First-principles data

Y3InO (Ama2) by r2SCAN+rVV10 → cell volume (Z = 4) 507.4 Å³
Mg2TlZn (F-43m) by r2SCAN → cell volume (16 atoms) 340.9 Å³
scandium phosphate (I-4) by PBE → cell volume (Z = 2) 265.0 Å³, volume per atom 22.08 Å³
zirconium monogermanide (Fm-3m) by SevenNet-0 (machine-learned potential) → cell volume 167.0 Å³, number of formula units Z 4
Hg2Zn3S2Se3 (R3m) by r2SCAN50 → cell volume (hexagonal axes) 707.7 Å³, number of formula units Z 3
AgAl5S8 (Pmma) by r2SCAN+rVV10 → cell volume 513.5 Å³, number of atoms in the cell 28
LiMn2N2 (Pc) by r2SCAN → cell volume (10 atoms) 102.3 Å³
In3B2AsSb4 (R3m) by PET-OMAD-S (machine-learned potential) (remark: doubtful: the cell isn't fully relaxed) → cell volume (hexagonal axes) 780.8 Å³, number of formula units Z 3
SiS2 (C2/c) by MACE-MPA-0 (machine-learned potential) → cell volume 1104 Å³, number of atoms in the cell 48
KCdSb (P63/mmc) by PET-OMAD-S+D3(BJ) (machine-learned potential) → cell volume (6 atoms) 187.7 Å³, volume per atom 31.29 Å³
cotunnite-type calcium chloride by r2SCAN → cell volume 278.6 Å³, number of atoms in the cell 12, volume per atom 23.21 Å³
KNiAlF6 (Imma) by r2SCAN+U → cell volume 488.5 Å³, number of formula units Z 4, volume per atom 13.57 Å³
titanium orthosilicate (Pmma) by rigid-ion Morse (force field) → cell volume 239.8 Å³, number of formula units Z 2, volume per atom 19.98 Å³
antiperovskite Y3SnC by PBEsol → cell volume 112.9 Å³, number of formula units Z 1
Sr6LiMgIn4 (C2/m) by HSE06 → cell volume (24 atoms) 833.3 Å³
K2LiF3 (C2/c) by PBEsol → cell volume 377.7 Å³, number of atoms in the cell 24, volume per atom 15.74 Å³
Sc3GaO6 (R-3) by MACE-MPA-0 (machine-learned potential) → cell volume (hexagonal axes) 688.9 Å³, number of atoms in the cell 60, volume per atom 11.48 Å³
Ni9Ge (P4/mmm) by r2SCAN → cell volume (Z = 4) 429.2 Å³, volume per atom 10.73 Å³
CsTi2Bi2H (P4/mmm) by r2SCAN+rVV10 → cell volume 153.7 Å³, number of formula units Z 1
CdI2-type magnesium iodide by rev-vdW-DF2 → cell volume (3 atoms) 102.8 Å³
BaIn2Sn8 (C2/m) by r2SCAN → cell volume 670.6 Å³, number of formula units Z 2
fluorite iridium oxide by PBEsol → cell volume (Z = 4) 118.0 Å³
yttrium scandate (R-3c) by r2SCAN → cell volume (hexagonal axes) 375.7 Å³, number of atoms in the cell 30
Be2SiGeAs2P2 (P1) by SevenNet-0 (machine-learned potential) → cell volume 294.5 Å³, number of atoms in the cell 16